* ZnTiSiO5 (Cc), Al substituting for Si, 1 in 4: DFT-PBEsol cell spin magnetic moment 1 Bohr magnetons, largest local magnetic moment (spin contribution) 0.110 Bohr magnetons
* orthorhombic perovskite YGaO3, C_O center (4-fold site), on 1 of 24 sublattice sites: DFT-PBEsol cell spin magnetic moment 2 Bohr magnetons, largest local magnetic moment (spin contribution) 1.014 Bohr magnetons
* ordered Mg0.125Cd0.5Zn0.375S (P3m1), As_S center (site 5 of 8), on 1 of 24 sublattice sites: DFT-PBEsol (remark: doubtful: the moment doesn't fit the electron count, so bands are partly filled on this k-mesh) cell spin magnetic moment 0.749 Bohr magnetons, largest local magnetic moment (spin contribution) 0.182 Bohr magnetons
* ordered Sr0.5Ca0.5MoO4 (I-4m2), V_Mo^{×} center (site 2 of 2), 36-site supercell: DFT-r2SCAN cell spin magnetic moment 6 Bohr magnetons, largest local magnetic moment (spin contribution) 1.415 Bohr magnetons